DFT results

formula & symmetry & system & method & remark & result \\
\hline
Mg2CdTe3 & Cc & - & r2SCAN & - & powder d 18.1 pm/V; largest d with pump and harmonic polarised alike 25.6 pm/V; Miller ratio 0.181 pm/V \\
CdZnTe$_2$ (100) (P$\bar{4}$m2) [zincblende (110)] grown on Zr$_3$GeO$_8$ (101) (I$\bar{4}$2m) & - & - & r2SCAN+rVV10 with HSE06 band edges & - & valence offset (film less substrate) 3.13 eV; conduction offset (film less substrate) -1.05 eV \\
rhombohedral Be$_2$Zn$_3$SSe$_4$ & R3m & external pressure of 2 GPa & PBEsol & - & static dielectric constant 8.8 \\
Cu2CdSiTeSe3 & Cm & - & r2SCAN & - & electronic permittivity 9.11; ionic permittivity 2.60; refractive index 3.02; birefringence 0.090; reflectance below the gap 0.252; electronic polarisability 33.1 Å³ per formula unit \\
tetragonal magnesium boron nitride (Mg$_3$BN$_3$) & P4/mmm & potassium at an interstitial site & the study of a defect (r2SCAN, against HSE06's band edges) & - & defect's formation energy in mid-gap, under the growth that favours it 5.37 eV \\
RbTcF6 & R-3m & - & r2SCAN & - & formation energy -2.61 eV per atom \\
monoclinic PbB$_2$Se$_2$S$_2$ & C2 & - & RPA@r2SCAN & - & energy of mixing from PbB2Se4 and PbB2S4 in the I422 structure 8.400 meV/atom \\
tetragonal Nb$_3$In & P4/mmm & - & r2SCAN & - & nearest neighbours (Nb–Nb) 2.84 Å; nearest neighbours (Nb–In) 2.98 Å \\
monoclinic NpTaO$_6$ & C2/m & - & HSE06 & - & computed least direct gap 2.67 eV; computed band gap with spin-orbit coupling 2.21 eV; computed least direct gap with spin-orbit coupling 2.38 eV \\
monoclinic RhSnS$_3$ & P2$_1$/m & - & r2SCAN+rVV10 & - & states at the Fermi level 0.37 per eV per atom \\
tetragonal CuAg$_2$Pd & I4/mmm & - & HSE06 & without LO-TO splitting & highest zone-center phonon 190 cm⁻¹ \\
BaMg2Au3 & P4/mmm & - & r2SCAN+rVV10 & doubtful & density of states within about 0.2 eV of the Fermi level 0.399 states/eV per atom \\
monoclinic Ba$_2$SiSe$_2$S$_2$ & P2$_1$/m & - & r2SCAN+rVV10 and r2SCAN & - & strongest infrared line 427 cm-1; strongest infrared line's intensity 424 km/mol; total infrared intensity 1926 km/mol; highest polar longitudinal frequency 547 cm-1 \\
trigonal Ga$_2$Al$_4$O$_9$ & P$\bar{3}$c1 & - & r2SCAN & - & mean phonon frequency (Ga) 247 cm-1; mean phonon frequency (Al) 427 cm-1; mean phonon frequency (O) 525 cm-1 \\
monoclinic EuTiO$_3$Br & C2/m & - & r2SCAN & - & hole mass (along b) 2.4 m_e; hole mass (at 17° from the normal to the ab plane) 3.5 m_e; hole mass (at 17° from a) 9.0 m_e \\
wurtzite ZnO & P63mc & Li on Zn's site next to S on O's site & HSE06 & Li_Zn–S_O(+5) can rearrange into a lower defect; Li_Zn–S_O(+5) may not be converged & metastable transition level above valence band (+5/+4) 0.33 eV; metastable transition level below conduction band (+5/+4) 2.20 eV \\